DFT results

At the r²SCAN+U level, Mn6OF11 [Cm, #8] shows a distance to the convex hull of 28 meV atom⁻¹ and a ρ_calc of 4.02 g cm⁻³.
According to r²SCAN+U shifted to the HSE06 gap, CsCo(SeO4)2 [P-1, #2] has a zero-frequency electronic refractive index of 1.81, a clamped-ion dielectric permittivity ε(∞) of 3.27, an index of refraction at 589 nm of 1.89, a long-wavelength birefringence of 0.058, an optical anisotropy Δn (589 nm) of 0.092 and a Vd of 11.
At the r²SCAN with HSE06's shift level, amorphous SiMgOxNy (Si:Mg = 86:14, O:N = 34:66) (remark: a learned potential made the glass) shows a computed optical band gap Eg from the Tauc plot of 4.958 eV and an index of refraction at 633 nm of 1.866.
At the r²SCAN+U level, InTiF4 [Cmcm, #63] (remark: the magnetic order is undecided) shows a largest atomic magnetic moment of 0.70 μ_B, a magnetization of 0.12 T and a spin polarization ratio at the Fermi energy (absolute value) of 24 %.